Calculated properties

IrO4Sc [I4_1md] was studied in DFT-HSE06, where its mean altermagnetic splitting in HSE06 equals 0.139 eV.